Computed values

Nb3CrAl2C2 (P3m1) / PBEsol+DMFT / Sommerfeld coefficient γ: 7.984 mJ/(mol K²)
ZrTiPd(001) slab (P4/nmm), 10.5-Å-thick slab / PBEsol+DMFT / Sommerfeld coefficient γ: 18.030 mJ/(mol K²)
La$_{2}$Ni$_{2}$SnSiN$_{2}$ (P2$_{1}$/m), superlattice with a 2 + 2 repeat / PBEsol+DMFT / Sommerfeld coefficient γ: 8.976 mJ/(mol K²)
Ta$_{2}$Ti (I4/mmm) / PBEsol+DMFT / Sommerfeld coefficient γ: 15.636 mJ/(mol K²)